DFT results

Formula; Symmetry; Case; Method; Tensile surface stress τ averaged over in-plane directions [N/m]
YNiB₄(111); I4/mmm, No. 139; terminated by 3 B over 4 B; r²SCAN; 1.4
Ag2GeTe3; Cc; (010) surface, ending in Te over GeTe; r²SCAN+rVV10; 1.0
Ti5MoC6; C2/m; (10-1) surface, ending in Ti5MoC6 over Ti5MoC6; r²SCAN; 3.4
InAsO4·H2O; P-1; (001) surface, ending in O over O and InH; r²SCAN; 1.1
ZrAuIn(110); F4̄3m, No. 216; terminated by ZrAuIn over ZrAuIn; r²SCAN; 0.4
Ca₃Ga₄(101); Immm, No. 71; terminated by half a plane of Ca over Ca and Ga; r²SCAN; -0.4
B2 RuGa(110); Pm3̄m, No. 221; terminated by RuGa over RuGa; r²SCAN; 3.5
thoreaulite (SnTa₂O₆); -; (001)-oriented surface, terminated by O over O and O; r²SCAN; 0.0
scheelite-type LuVO₄(001); -; terminated by 2 O over LuV; r²SCAN; 2.0
KNaTeO₃·3H₂O(101̄0); P31c, No. 159; terminated by half a plane of Te₂O₂ over H; r²SCAN; 0.0
Nb3Te; Pm-3n; (100) surface, ending in half a plane of Nb over Nb2Te; r²SCAN; 1.4
Y2FeGaC; P4/mmm; (001) surface, ending in half a plane of FeGa over Y2C; r²SCAN; 0.9